We ran r²SCAN+U on AlCrF5 (Immm) (remark: has imaginary modes; without LO-TO splitting) and found that its ω_max(Γ) is 651 cm⁻¹.

We ran r²SCAN on FeMnO12Pb2Sr2TaW (Cc, #9) and found that its maximum magnetic moment on an individual atom is 3.97 μB, its J_s is 0.00 T and its magnetic energy difference ΔE = E_other − E_FM (lowest-energy other order) is -117 meV per magnetic atom.

When V2BN (Cmcm) is calculated with r²SCAN, the computed energy band gap is 0.0 eV.

When the As_Se defect (site 3 of 3) in Nb2S5Se3W2 (P1, #1) (site fraction 1/6) is calculated with GFN1-xTB (tight binding), the average DOS within approximately ±0.4 eV of the Fermi level is 0.697 states/eV per atom.